DFT results

| Crystal | Symmetry | Theory | Result |
|---|---|---|---|
| Cu2 K2 Pa1 Se4 | C2/m, monoclinic | r2SCAN+rVV10 | volume of the conventional unit cell 446.4 Å³; number of atoms in the cell 18 |
| Cr2 N5 Ti3 | Immm, orthorhombic | PET-OMat-S (machine-learned potential) | volume of the unit cell 185.7 Å³; number of atoms in the cell 20 |
| Ga2 Nb1 V1 Zn4 | P4/mmm, tetragonal | DFT-r2SCAN | unit cell volume (Z = 1) 114.8 Å³ |
| Cu3 Na1 S4 Ti1 | P$\bar{4}$3m, cubic | DFT-PBEsol | volume of the conventional unit cell 172.6 Å³; number of atoms in the cell 9; volume per atom 19.18 Å³ |
| Hg1 Li2 S2 | P$\bar{4}$m2, tetragonal | DFT-r2SCAN | unit cell volume (10 atoms) 197.1 Å³; volume per atom 19.71 Å³ |
| WMoO6 | P4mm | SevenNet-l3i5 (machine-learned potential) | unit cell volume 116.4 Å³; number of formula units Z 1; volume per atom 14.55 Å³ |
| B2 Ru3 Th1 | P6/mmm, hexagonal | DFT-r2SCAN | unit cell volume 81.00 Å³; number of formula units Z 1; volume per atom 13.50 Å³ |
| Cd2TeSe | P63mc | DFT-PBEsol | unit cell volume 249.3 Å³; number of atoms in the cell 8; volume per atom 31.17 Å³ |
| Li2ZrCl6 | R-3 | r2SCAN+D3(BJ)-ATM | unit-cell volume (hexagonal axes, 27 atoms) 609.8 Å³ |
| Fe1 La1 Pd1 Sb2 | P4/nmm, tetragonal | DFT-r2SCAN | volume of the conventional unit cell (10 atoms) 211.9 Å³ |
| B2 ScRu | Pm-3m | DFT-PBEsol | conventional cell volume 31.76 Å³; number of formula units Z 1 |
| Ag1 Ca4 O5 | I4/m, tetragonal | DFT-r2SCAN | unit cell volume 269.6 Å³; number of formula units Z 2; volume per atom 13.48 Å³ |